Computed values

orthorhombic Sc2NiB6 (Pbam); DFT (r2SCAN); elastic constant (C44) 138 GPa; elastic constant (C55) 131 GPa; elastic constant (C66) 221 GPa
monoclinic SrCu(OH)4·H2O (P2/c); DFT (r2SCAN); volume 10 Å³/atom
monoclinic Ca2RhGa6 (C2/m); DFT (r2SCAN); resistivity times mean free path along worst axis 29.9 ×10⁻¹⁶ Ω m²
rhombohedral NiPd4 (R-3m); DFT (r2SCAN); magnetisation 0.38 T; spin polarisation at Fermi level -60 %